Computed values

* CaZn₂As₂ [P-3m1]: r2SCAN meta-GGA volume of the conventional unit cell 103.9 Å³, number of formula units Z 1
* Y₅Pt₂Bi [I4/mcm]: PET-OMat-S (machine-learned potential) volume of the conventional unit cell (32 atoms) 846.3 Å³, volume per atom 26.45 Å³